Simulation summary

When La4YAl3O12 [#2] is calculated with r2SCAN, the average distance between Al and its 6 nearest neighbours is 1.935 Å.